Simulation summary

Task: estimate the r2SCAN result for monoclinic KAsF4 in C2 (-0.75% biaxial strain in the (001) plane).
Answer: frequency of the lowest Γ-point optical mode (negative values denote imaginary frequencies) 92.02 cm⁻¹, mean clamped-ion dielectric constant 2.151 and zero-frequency electronic refractive index (directional average) 1.467

Task: estimate the r2SCAN result for hexagonal scandium indium sulfide ScInS2 in P6_3/mmc (-4.5% biaxial strain in the (0001) plane, other dimensions held).
Answer: frequency of the lowest Γ-point optical mode (negative values denote imaginary frequencies) 35.22 cm⁻¹

Q: What does HSE06 give for monoclinic Na2HgBr3Cl in Cm?
A: The frequency of the lowest Γ-point optical mode (negative values denote imaginary frequencies) is 10.41 cm⁻¹.

Task: estimate the r2SCAN+D3(BJ) result for trigonal MoVS2Se2 in P3m1 (at 2 GPa).
Answer: frequency of the lowest Γ-point optical mode (negative values denote imaginary frequencies) 35.15 cm⁻¹

Q: What does HSE06 give for tetragonal Cs2Rb2OAt2 in I4/mmm?
A: The frequency of the lowest Γ-point optical mode (negative values denote imaginary frequencies) is 27.26 cm⁻¹.

Task: estimate the r2SCAN result for CuPN2 in I-42d (-3.6% uniaxial strain along [001]).
Answer: frequency of the lowest Γ-point optical mode (negative values denote imaginary frequencies) 112.1 cm⁻¹, mean clamped-ion dielectric constant 6.011, zero-frequency electronic refractive index (directional average) 2.452 and birefringence (n_e − n_o) -0.054

Task: estimate the SevenNet-l3i5 (machine-learned potential) result for monoclinic NaLuAs2O7 in C2.
Answer: frequency of the lowest Γ-point optical mode (negative values denote imaginary frequencies) -27.54 cm⁻¹

Task: estimate the LDA result for tetragonal Ge3Si2C in I-4m2.
Answer: frequency of the lowest Γ-point optical mode (negative values denote imaginary frequencies) 85.88 cm⁻¹